Simulation summary

compound; space group; case; method; remark; result
Mg4Te3S; Pmm2; Na on Mg's site; r²SCAN+rVV10, against HSE06's band edges; -; "acceptor energy level EA measured from the top of the valence band 0.71 eV; ionization energy of the deepest defect level, measured from the nearer band edge 0.71 eV"
PbSnTe₂; #123; O at an interstitial site; a hydrogen-like model (on r²SCAN+rVV10's band mass); a hydrogen-like estimate; "acceptor energy level EA measured from the top of the valence band 0.00 eV; ionization energy of the deepest defect level, measured from the nearer band edge 0.00 eV"
wolframite-type ScTaO₄; #13; Hf incorporated on the Ta sublattice; r²SCAN, against HSE06's band edges; -; "acceptor energy level EA measured from the top of the valence band 1.06 eV; ionization energy of the deepest defect level, measured from the nearer band edge 1.06 eV; photon energy ħω_max at the maximum of the defect emission band 3.56 eV; classical energy barrier to non-radiative capture at the defect 2.70 eV"
Bi2TeO6; Cmce; Sb on Te's site; r²SCAN, against HSE06's band edges; -; "acceptor energy level EA measured from the top of the valence band 0.48 eV; ionization energy of the deepest defect level, measured from the nearer band edge 0.48 eV"
La₃YO₆; #148; Ba incorporated on the La sublattice; r²SCAN, against HSE06's band edges; -; "acceptor energy level EA measured from the top of the valence band 0.88 eV; ionization energy of the deepest defect level, measured from the nearer band edge 0.88 eV"
ZnGaAsS; #160; Cu incorporated on the Zn sublattice; r²SCAN, against HSE06's band edges; -; "acceptor energy level EA measured from the top of the valence band 0.35 eV; ionization energy of the deepest defect level, measured from the nearer band edge 0.35 eV"
CaGa2S4; P21/c; Mg on Ga's site; r²SCAN, against HSE06's band edges; -; "acceptor energy level EA measured from the top of the valence band 0.89 eV; ionization energy of the deepest defect level, measured from the nearer band edge 0.89 eV; photon energy ħω_max at the maximum of the defect emission band 1.81 eV; classical energy barrier to non-radiative capture at the defect 1.00 eV"